Simulation summary

formula; symmetry; functional; result
CaPb2WO6; C2/m; MACE-MPA-0 (machine-learned potential); unit-cell volume (Z = 2) 295.9 Å³
Ba2Br5; Ibam, orthorhombic; r²SCAN; unit-cell volume (28 atoms) 928.5 Å³